{"compound": "Sc3OsC4", "space_group": "C2/m", "method": "r²SCAN", "energy above hull (E_hull) [meV per atom]": 0.0, "cohesive energy per atom [eV per atom]": 6.89, "DOS at EF [per eV per atom]": 0.21, "γ_bare [mJ/(mol K²)]": 3.92, "theoretical density [g/cm3]": 6.71, "formation enthalpy with spin-orbit coupling [eV per atom]": -0.551}
{"compound": "Ba4YbMn3O12", "space_group": "R-3m", "method": "r2SCAN+U", "energy above hull (E_hull) [meV per atom]": 0.0, "DOS at EF [per eV per atom]": 0.16, "γ_bare [mJ/(mol K²)]": 7.6, "theoretical density [g/cm3]": 6.57, "formation enthalpy with spin-orbit coupling [eV per atom]": -2.688}
{"compound": "CoFe2Se4", "space_group": "C2/m", "method": "PBEsol+DMFT", "linear specific heat coefficient γ [mJ/(mol K²)]": 34.356}
{"compound": "LiCrS2", "space_group": "P-3m1", "method": "r²SCAN", "Cv (T = 50 K) [J/(mol K)]": 8.8, "Cv (T = 100 K) [J/(mol K)]": 38.8, "Cv (T = 200 K) [J/(mol K)]": 75.2, "Cv (T = 298 K) [J/(mol K)]": 87.6, "Cv (T = 600 K) [J/(mol K)]": 96.4, "Cv (T = 1000 K) [J/(mol K)]": 98.4}
{"compound": "Y3P2Se", "space_group": "I4/mmm", "method": "r²SCAN", "energy above hull (E_hull) [meV per atom]": 23, "cohesive energy per atom [eV per atom]": 5.60, "DOS at EF [per eV per atom]": 0.25, "γ_bare [mJ/(mol K²)]": 3.54, "theoretical density [g/cm3]": 4.87}
{"compound": "Mg5RhAu2In2", "space_group": "P4/mbm", "method": "r²SCAN", "energy above hull (E_hull) [meV per atom]": 94, "cohesive energy per atom [eV per atom]": 2.94, "DOS at EF [per eV per atom]": 0.35, "γ_bare [mJ/(mol K²)]": 8.2, "theoretical density [g/cm3]": 7.06, "formation enthalpy with spin-orbit coupling [eV per atom]": -0.386}
{"compound": "Ag6AlF12", "space_group": "R-3", "method": "r²SCAN", "energy above hull (E_hull) [meV per atom]": 10, "cohesive energy per atom [eV per atom]": 3.47, "DOS at EF [per eV per atom]": 0.21, "γ_bare [mJ/(mol K²)]": 9.3, "theoretical density [g/cm3]": 5.69}
{"compound": "Mg2Ti3O8", "space_group": "C2/m", "method": "r²SCAN", "Cv (T = 50 K) [J/(mol K)]": 22, "Cv (T = 100 K) [J/(mol K)]": 78, "Cv (T = 200 K) [J/(mol K)]": 182, "Cv (T = 298 K) [J/(mol K)]": 239, "Cv (T = 600 K) [J/(mol K)]": 298, "Cv (T = 1000 K) [J/(mol K)]": 315}
{"compound": "Zr2FePd", "space_group": "P4/mmm", "method": "r²SCAN", "energy above hull (E_hull) [meV per atom]": 61, "cohesive energy per atom [eV per atom]": 5.40, "DOS at EF [per eV per atom]": 0.66, "γ_bare [mJ/(mol K²)]": 6.24, "theoretical density [g/cm3]": 8.12}
{"compound": "MnGeO", "space_group": "P1", "method": "r²SCAN", "energy above hull (E_hull) [meV per atom]": 291, "cohesive energy per atom [eV per atom]": 4.30, "DOS at EF [per eV per atom]": 0.19, "γ_bare [mJ/(mol K²)]": 1.38, "theoretical density [g/cm3]": 5.34}
{"compound": "NaVO2F2", "space_group": "P21", "method": "r²SCAN", "Cv (T = 50 K) [J/(mol K)]": 21.6, "Cv (T = 100 K) [J/(mol K)]": 55.8, "Cv (T = 200 K) [J/(mol K)]": 97.8, "Cv (T = 298 K) [J/(mol K)]": 117.6, "Cv (T = 600 K) [J/(mol K)]": 138.6, "Cv (T = 1000 K) [J/(mol K)]": 145.2}
{"compound": "zirconium germanate (ZrGeO4)", "space_group": "I41/a", "method": "r²SCAN", "S_vib(50 K) [J/(mol K)]": 3.0, "S_vib(100 K) [J/(mol K)]": 17.4, "S_vib(200 K) [J/(mol K)]": 57.6, "S_vib(298 K) [J/(mol K)]": 94.8, "S_vib(600 K) [J/(mol K)]": 181.2, "S_vib(1000 K) [J/(mol K)]": 252.6}